r2SCAN+rVV10 run on V (100) [Im-3m]/CdTe (100) [F-43m] (remark: this method failed a lab check: work of separation) finished: work of separation = 1.99 J m⁻²
HSE12 run on LiNbIrTl intermetallic (space group F-43m), with the lattice vectors of LiNbIrAl finished: calculated energy band gap = 1.71 eV
WC run on zinc tungstate (space group P21/c), (010) surface, thickness t = 7.0 Å finished: surface EA = 5.07 eV
r2SCAN+rVV10 with HSE06 band edges run on Ge (111) [Fd-3m] with a Ti3SiC2 (0001) [P63/mmc] overlayer (remark: this method failed a lab check: a barrier's change between two metals on one substrate) finished: n-type Schottky barrier = 0.70 eV, p-type Schottky barrier = -0.03 eV
r2SCAN+rVV10 run on C5H5CuN3O6 (space group C2/c) finished: hole effective mass mh* at 3° from [001] = 33 m_e
PBEsol run on CaCd2La intermetallic (space group Fm-3m) finished: B0 = 45 GPa
PBEsol run on HgZn3Te2S2 (space group Cm) finished: mean atomic volume = 24.8 Å³ per atom
PBEsol+DMFT run on MoMnIrGe (space group F-43m), +2% uniaxial strain along [001] finished: largest screened d-shell local moment in the paramagnetic phase = 2.750 μB, largest instantaneous d-shell magnetic moment = 3.075 μB